[r²SCAN] NiSn3Pb (C2221, #20) (remark: doubtful: the cell and its end members may not have kept one structure): energy of mixing from NiSn4 and NiPb4 in the I4/mmm structure = 11.12 meV/atom